According to GGA-PBEsol, HfSnO4 [P21/m, monoclinic] has a volume of the unit cell of 140.2 Å³, a number of formula units Z of 2 and a volume per atom of 11.68 Å³.
According to GGA-PBEsol, ordered ZnS0.2Te0.8 [I-4, tetragonal] has a volume of the unit cell (20 atoms) of 518.2 Å³.